Calculations on C₆H₆CdN₄ in P1̄, no. 2 with r2SCAN+rVV10 yield an energy above hull of 231 meV/atom, a cohesive energy of 4.71 eV/atom and a density of 2.01 g/cm³.

With DFT-r2SCAN, we obtain for Li3LaCe2S6 in C2/m an energy above hull of 48 meV/atom, a cohesive energy of 4.92 eV/atom and a density of 3.83 g/cm³.

With DFT-r2SCAN, we obtain for Cs₄PtTe in P4/mmm, no. 123 an energy above hull of 37 meV/atom, a cohesive energy of 2.44 eV/atom, a density of 4.54 g/cm³ and a formation energy with spin-orbit coupling of -0.622 eV/atom.

Calculations on MnGa₂I₂Cl₆ in C2/m, no. 12 with r2SCAN+U+rVV10 yield an energy above hull of 5 meV/atom, a density of 3.35 g/cm³ and a formation energy with spin-orbit coupling of -1.205 eV/atom.

Calculations on C8H12I2 in C2/c with r2SCAN+rVV10 yield an energy above hull of 140 meV/atom, a cohesive energy of 4.25 eV/atom, a density of 2.36 g/cm³ and a formation energy with spin-orbit coupling of -0.034 eV/atom.

Calculations on CsTc(SO4)2 in P-3 with DFT-r2SCAN yield an energy above hull of 21 meV/atom, a cohesive energy of 4.55 eV/atom and a density of 3.79 g/cm³.

With DFT-r2SCAN, we obtain for LiGaW₂O₈ in P2/c, no. 13 an energy above hull of 7 meV/atom, a cohesive energy of 5.90 eV/atom, a density of 7.39 g/cm³ and a formation energy with spin-orbit coupling of -2.296 eV/atom.

With DFT-r2SCAN, we obtain for BaZn(CO₃)F₂ in P6₃/m, no. 176 an energy above hull of 0.0 meV/atom, a cohesive energy of 5.25 eV/atom and a density of 4.99 g/cm³.

Calculations on RbKZn2AsP in P3m1 with r2SCAN+rVV10 yield an energy above hull of 9 meV/atom, a cohesive energy of 2.52 eV/atom and a density of 3.89 g/cm³.

Calculations on Eu₆NpO₁₂ in R3̄, no. 148 with DFT-r2SCAN yield an energy above hull of 0.0 meV/atom, a cohesive energy of 5.95 eV/atom, a density of 7.92 g/cm³ and a formation energy with spin-orbit coupling of -3.273 eV/atom.

With r2SCAN+rVV10, we obtain for NaGeAsS₄ in Cmcm, no. 63 an energy above hull of 116 meV/atom, a cohesive energy of 3.41 eV/atom and a density of 2.98 g/cm³.

With r2SCAN+U, we obtain for ZnNi₂O₄ in I4₁/amd, no. 141 an energy above hull of 0.0 meV/atom and a density of 5.93 g/cm³.

With DFT-r2SCAN, we obtain for V₅GaSn₂ in I4/mcm, no. 140 an energy above hull of 40 meV/atom, a cohesive energy of 4.25 eV/atom, a density of 7.07 g/cm³ and a formation energy with spin-orbit coupling of -0.164 eV/atom.

With r2SCAN+rVV10, we obtain for indium monoarsenide an energy above hull of 0.0 meV/atom, a cohesive energy of 3.21 eV/atom and a density of 5.60 g/cm³. In experiments on it, the cohesive energy is 145 kcal/mol and the density is 5.66 g/cm³ (300 K).

Calculations on KLiOsBr₆ in P3̄1c, no. 163 with r2SCAN+rVV10 yield an energy above hull of 55 meV/atom, a cohesive energy of 3.14 eV/atom, a density of 4.36 g/cm³ and a formation energy with spin-orbit coupling of -0.919 eV/atom.

With r2SCAN+rVV10, we obtain for Rb₂NaNpSe₄ in P2/m, no. 10 an energy above hull of 77 meV/atom, a cohesive energy of 3.71 eV/atom, a density of 5.06 g/cm³ and a formation energy with spin-orbit coupling of -1.407 eV/atom.